Calculated properties

At the r2SCAN level, MgNi2Sn4 (R-3m, rhombohedral) shows an incompressibility of 77 GPa.